derived from G0W0 with the Wannier-Mott model (from r2SCAN) gives As1 Ba1 H1 Mg1 [P3m1] a calculated distance of the optical gap E_opt from 3.1 eV of 0.24 eV.